crystal; space group; functional; result
Cd2 O5 Sc2; P-3; r²SCAN; "volume of the unit cell 336.1 Å³; number of atoms in the cell 27"
MgCd4S3Se2; C2/m; GGA-PBEsol; unit-cell volume (20 atoms) 407.6 Å³
antifluorite Mg2Sn; Fm-3m; MACE-MPA-0 (machine-learned potential); "volume of the conventional unit cell 310.9 Å³; number of atoms in the cell 12"
Os4 Sb12 Yb1; Im-3; r²SCAN; volume of the unit cell (Z = 2) 820.4 Å³
N6 Ta1 Ti2 V1; P4mm; r²SCAN; unit-cell volume (10 atoms) 142.4 Å³
ordered IrSbSe0.25S0.75; R3; SevenNet-0 (machine-learned potential); unit cell volume (hexagonal axes, 36 atoms) 696.5 Å³
N6 Sr1; Fddd; r²SCAN; "volume of the conventional unit cell 834.7 Å³; number of atoms in the cell 56"
zinc pyroarsenate; C2/m; CHGNet 0.3.0 (machine-learned potential); unit cell volume (Z = 2) 273.7 Å³
ordered Cd0.6Zn0.4Se0.4Te0.6; R3m; r²SCAN; "unit cell volume (hexagonal axes) 898.2 Å³; number of atoms in the cell 30"
Rh1 Te3; Im-3; r²SCAN; "conventional cell volume (32 atoms) 889.0 Å³; volume per atom 27.78 Å³"
Se2 Sn1 Zn1; R-3m; GGA-PBEsol; "unit-cell volume (hexagonal axes) 265.9 Å³; number of formula units Z 3"
KNi2P2; I4/mmm; r²SCAN; "cell volume 184.8 Å³; number of atoms in the cell 10"